Computed values

monoclinic La3Mg2Pd4 (C2/m) by r2SCAN meta-GGA → σ_abs/V for a small spherical nanoparticle in water at λ = 400–700 nm 21 μm²/μm³, σ_abs/V for a small spherical nanoparticle in water at λ = 700–1350 nm 6.2 μm²/μm³
VP2O7 (P21/c) by r2SCAN+U → principal component of the electric field gradient at the vanadium site 6.77 ×10²¹ V/m², asymmetry parameter of the electric field gradient at V 0.04, unsigned quadrupole coupling constant (QCC) of V 8.51 MHz, position of the highest-frequency peak in the vanadium NQR spectrum 1.82 MHz
tetragonal Zr5TiPd10 (I4mm) by DFT (PBEsol) → electronic density of states near the Fermi level (within about 0.4 eV) 0.628 states/eV per atom, maximum zone-centre vibrational frequency of the computational cell 235.6 cm⁻¹
rhombohedral RbLaSe2 (R-3m) by r2SCAN+rVV10 → electron effective mass m* 0.65 m_0
triclinic BaAg2VSe3S (P1) by r2SCAN+rVV10 → μ_0M_s 0.061 T, spin polarization at the Fermi level 68 %
orthorhombic Rb4Mg3H10 (Cmce), substitutional lithium on the magnesium site, site 4a at 0 0 0 by r2SCAN with HSE06 band edges → (-/+) defect level above the top of the valence band 2.09 eV, (-/+) defect level below the bottom of the conduction band 2.38 eV
monoclinic NaRbBi2Te4 (C2) by r2SCAN meta-GGA → ⟨d_NN⟩ (Te site, 5-fold coordination) 3.322 Å
BaSrNi3 (P3m1) by r2SCAN with spin–orbit coupling → magnetic anisotropy constant K 0.034 MJ/m³, MCA energy 0.0091 meV per magnetic atom